- Ti2SnS2Se4 [P3m1]: r2SCAN+D3(BJ) cell volume V (9 atoms) 201.9 Å³
- Ge2Bi2Se5 [P-3m1]: DFT (LDA) cell volume V (Z = 1) 226.0 Å³, volume per atom 25.11 Å³
- CsO₃Br [R3m]: DFT-r2SCAN cell volume V (hexagonal axes, 15 atoms) 301.0 Å³
- Pb₂SnTiO₆ [Amm2]: DFT-PBEsol cell volume V (20 atoms) 262.1 Å³
- HfTaSi [Ima2]: DFT-r2SCAN cell volume V (12 atoms) 205.4 Å³, volume per atom 17.12 Å³
- CaAgAs [P6₃mc]: DFT-PBEsol cell volume V 127.7 Å³, number of formula units Z 2
- HfCo₂Si [P4/mmm]: PET-OMat-S (machine-learned potential) cell volume V (Z = 1) 51.75 Å³
- RbLiF₂ [Fd-3m]: DFT-PBE cell volume V 562.9 Å³, number of formula units Z 8, volume per atom 17.59 Å³